DFT results

crystal & space group & theory & result \\
\hline
MgAu$_{5}$As & P4/mmm, #123 & r²SCAN & partial DOS of Au 5d states at E$_{F}$ per eV and Au atom 0.10; partial DOS of As 4s states at E$_{F}$ per eV and As atom 0.036; partial DOS of As 4p states at E$_{F}$ per eV and As atom 0.60 \\
YAu$_{6}$Sn & C2/m, #12 & r²SCAN & partial DOS of Y 4d states at E$_{F}$ per eV and Y atom 0.43; partial DOS of Au 5d states at E$_{F}$ per eV and Au atom 0.054; partial DOS of Sn 5s states at E$_{F}$ per eV and Sn atom 0.071; partial DOS of Sn 5p states at E$_{F}$ per eV and Sn atom 0.33 \\
BaMgSb$_{2}$ & I4/mmm, #139 & r2SCAN+rVV10 & partial DOS of Ba 5d states at E$_{F}$ per eV and Ba atom 0.23; partial DOS of Sb 5s states at E$_{F}$ per eV and Sb atom 0.007; partial DOS of Sb 5p states at E$_{F}$ per eV and Sb atom 0.20 \\
Ba$_{2}$Au$_{2}$SbAs & P$\bar{6}$m2, #187 & r2SCAN+rVV10 & partial DOS of Ba 5d states at E$_{F}$ per eV and Ba atom 0.031; partial DOS of Au 5d states at E$_{F}$ per eV and Au atom 0.020; partial DOS of Sb 5s states at E$_{F}$ per eV and Sb atom 0.009; partial DOS of Sb 5p states at E$_{F}$ per eV and Sb atom 0.088; partial DOS of As 4s states at E$_{F}$ per eV and As atom 0.012; partial DOS of As 4p states at E$_{F}$ per eV and As atom 0.056 \\
YCuGa$_{5}$ & P4/mmm, #123 & r²SCAN & partial DOS of Y 4d states at E$_{F}$ per eV and Y atom 0.40; partial DOS of Cu 3d states at E$_{F}$ per eV and Cu atom 0.14; partial DOS of Ga 4s states at E$_{F}$ per eV and Ga atom 0.094; partial DOS of Ga 4p states at E$_{F}$ per eV and Ga atom 0.26 \\
Ca$_{2}$YS$_{3}$ & Immm, #71 & r²SCAN & partial DOS of Ca 3d states at E$_{F}$ per eV and Ca atom 0.28; partial DOS of Y 4d states at E$_{F}$ per eV and Y atom 0.88; partial DOS of S 3p states at E$_{F}$ per eV and S atom 0.043 \\
Pd$_{2}$CuAu & R3m, #160 & r²SCAN & partial DOS of Pd 4d states at E$_{F}$ per eV and Pd atom 0.76; partial DOS of Cu 3d states at E$_{F}$ per eV and Cu atom 0.16; partial DOS of Au 5d states at E$_{F}$ per eV and Au atom 0.068 \\
La$_{5}$Al$_{2}$Sn$_{5}$ & C2/m, #12 & r²SCAN & partial DOS of La 5d states at E$_{F}$ per eV and La atom 0.65; partial DOS of La 4f states at E$_{F}$ per eV and La atom 0.064; partial DOS of Al 3p states at E$_{F}$ per eV and Al atom 0.18; partial DOS of Sn 5s states at E$_{F}$ per eV and Sn atom 0.032; partial DOS of Sn 5p states at E$_{F}$ per eV and Sn atom 0.19 \\
Pd$_{5}$Cu$_{2}$Ag$_{2}$ & P$\bar{1}$, #2 & r²SCAN & partial DOS of Pd 4d states at E$_{F}$ per eV and Pd atom 0.82; partial DOS of Cu 3d states at E$_{F}$ per eV and Cu atom 0.20; partial DOS of Ag 4d states at E$_{F}$ per eV and Ag atom 0.072 \\
LaFe$_{4}$Si$_{4}$ & I4/m, #87 & r²SCAN & partial DOS of La 5d states at E$_{F}$ per eV and La atom 0.44; partial DOS of La 4f states at E$_{F}$ per eV and La atom 0.15; partial DOS of Fe 3d states at E$_{F}$ per eV and Fe atom 1.01; partial DOS of Si 3p states at E$_{F}$ per eV and Si atom 0.18 \\
Rh$_{3}$Cu$_{4}$ & I4/mmm, #139 & r²SCAN & partial DOS of Rh 4d states at E$_{F}$ per eV and Rh atom 1.42; partial DOS of Cu 3d states at E$_{F}$ per eV and Cu atom 0.21 \\
Sr2Ag4ZnIn3 & P-4m2 & r²SCAN & partial DOS of Sr 4d states at E$_{F}$ per eV and Sr atom 0.72; partial DOS of Ag 4d states at E$_{F}$ per eV and Ag atom 0.065; partial DOS of Zn 3d states at E$_{F}$ per eV and Zn atom 0.006; partial DOS of In 5s states at E$_{F}$ per eV and In atom 0.051; partial DOS of In 5p states at E$_{F}$ per eV and In atom 0.91 \\